Crystal & Symmetry & Functional & Remark & Result \\
\hline
ordered KAl0.5Ga0.5Se2 & P1, no. 1 & PET-OMAD-S (machine-learned potential) & - & shear modulus (Hill average) 8.82 GPa; Young's modulus (Hill average) 22.42 GPa; highest zone-centre vibration of the computed cell 406.1 cm⁻¹; energy relative to the C2 order with 100% unlike pairs -0.124 meV/atom; Poisson's ratio (Hill average) 0.272; longitudinal speed of sound in a polycrystal 2.834 km/s \\
RbKAlF5 & Pmmm, no. 47 & vdW-DF3-opt2 & - & shear modulus (Hill average) 17.57 GPa; Young's modulus (Hill average) 44.14 GPa; Poisson's ratio (Hill average) 0.256; longitudinal speed of sound in a polycrystal 4.212 km/s; transverse speed of sound in a polycrystal 2.412 km/s \\
ScPdCuSn & F-43m, no. 216 & PET-MAD-S 1.6 (machine-learned potential) & - & shear modulus (Hill average) 40.48 GPa; Young's modulus (Hill average) 108.1 GPa; elastic constant C11 134.6 GPa; elastic constant C12 96.60 GPa; elastic constant C44 66.78 GPa; Poisson's ratio (Hill average) 0.335 \\
CeZnPb & P63/mmc, no. 194 & SevenNet-l3i5 (machine-learned potential) & - & shear modulus (Hill average) 13.25 GPa; Young's modulus (Hill average) 36.26 GPa; elastic constant C11 92.50 GPa; elastic constant C12 67.23 GPa; elastic constant C13 47.49 GPa; elastic constant C33 36.68 GPa \\
HfCr2N & Cmmm, no. 65 & SevenNet-l3i5 (machine-learned potential) & doubtful: the cell is unstable against strain in DFT & shear modulus (Hill average) 60.73 GPa; Young's modulus (Hill average) 164.5 GPa; Poisson's ratio (Hill average) 0.354; longitudinal speed of sound in a polycrystal 5.237 km/s; transverse speed of sound in a polycrystal 2.487 km/s; elastic Debye temperature 358.6 K \\
CsKPdICl3 & Pm, no. 6 & DFT (PBEsol) & - & shear modulus (Hill average) 6.15 GPa; Young's modulus (Hill average) 15.65 GPa; highest zone-centre vibration of the computed cell 327.8 cm⁻¹; energy of mixing from CsKPdCl4 and CsKPdI4 in the Pmmm structure 2.711 meV/atom; Poisson's ratio (Hill average) 0.273; longitudinal speed of sound in a polycrystal 2.367 km/s \\
In4NSb3 & I-42m, no. 121 & DFT (r2SCAN) & - & shear modulus (Hill average) 24.84 GPa; Young's modulus (Hill average) 65.02 GPa; elastic constant C11 80.36 GPa; elastic constant C12 45.09 GPa; elastic constant C13 45.63 GPa; elastic constant C33 76.89 GPa \\